First-principles data

Formula, Space group, Case, Functional, Remark, (+/0) thermodynamic transition level below the conduction band edge [eV]
RbNbO₃, P4mm, point defect W_Nb, r2SCAN with HSE06 band edges, further charges may be stable, 0.01